Computed values

Bi2AuPd8 (C2/m, No. 12) by r²SCAN -> DOS at EF 0.42 per eV per atom
La5Ge2Te2 (Cmce, No. 64) by r2SCAN+rVV10 -> DOS at EF 0.82 per eV per atom
Th2CoNiSi4 (Amm2) by r²SCAN -> DOS at EF 0.29 per eV per atom
SnTi4C3 (P63/mmc, No. 194) by r²SCAN -> DOS at EF 0.33 per eV per atom
Au2PdBa6 (P21/c, No. 14) by r²SCAN -> DOS at EF 0.83 per eV per atom
Zr2FePd9 (P4/mmm) by r²SCAN -> DOS at EF 0.16 per eV per atom
RhFe3Zr4 (Pmmm, No. 47) by r²SCAN -> DOS at EF 0.77 per eV per atom
VNb5Ta2 (I4/mmm, No. 139) by r²SCAN -> DOS at EF 1.26 per eV per atom
antiperovskite AgFe3N by r²SCAN -> DOS at EF 0.51 per eV per atom
SnNi5Pr (P63/mmc, No. 194) by r²SCAN -> DOS at EF 0.67 per eV per atom
ZnIr2B2 (I4/mmm, No. 139) by r²SCAN -> DOS at EF 0.13 per eV per atom
Nb5Ba2O9 (P4/mmm, No. 123) by r²SCAN -> DOS at EF 0.14 per eV per atom
Pt8RhLa3 (R-3m, No. 166) by r²SCAN -> DOS at EF 0.74 per eV per atom
Al3ZnSr (I4mm, No. 107) by r²SCAN -> DOS at EF 0.24 per eV per atom
PdYLa (P21/c, No. 14) by r²SCAN -> DOS at EF 0.94 per eV per atom
Mg2YSr (P4/mmm, No. 123) by r²SCAN -> DOS at EF 0.75 per eV per atom
Mn2Hg5 (P4/mbm) by r²SCAN -> DOS at EF 0.37 per eV per atom
Ba3BiO6 (R-3) by r²SCAN -> DOS at EF 0.64 per eV per atom
RuSrSi (P4/nmm, No. 129) by r²SCAN -> DOS at EF 0.28 per eV per atom
Pd2MgLaP2 (P-3m1, No. 164) by r²SCAN -> DOS at EF 0.35 per eV per atom
RuCo3Hf2 (R-3m, No. 166) by r²SCAN -> DOS at EF 0.84 per eV per atom
NbZr2Ca3N6 (C2/m, No. 12) by r²SCAN -> DOS at EF 0.17 per eV per atom
Zr2CP (R-3m, No. 166) by r²SCAN -> DOS at EF 0.32 per eV per atom
BaFeZnGa2 (P4/mmm) by r²SCAN -> DOS at EF 0.14 per eV per atom
VTi3N4 (Cmmm, No. 65) by r²SCAN -> DOS at EF 0.32 per eV per atom
SnInCo (F-43m, No. 216) by r²SCAN -> DOS at EF 0.66 per eV per atom
PtPd4Ni (P2/m, No. 10) by r²SCAN -> DOS at EF 1.09 per eV per atom
AuBaAs (P63/mmc, No. 194) by r2SCAN+rVV10 -> DOS at EF 0.035 per eV per atom
Ni13Ho4C4 (Cmmm, No. 65) by r²SCAN -> DOS at EF 0.47 per eV per atom
BiInCu (F-43m, No. 216) by r²SCAN -> DOS at EF 0.43 per eV per atom
Ba6NiAu3 (P21/c) by r²SCAN -> DOS at EF 0.63 per eV per atom
Sn6Ir4Y (I-42m, No. 121) by r²SCAN -> DOS at EF 0.32 per eV per atom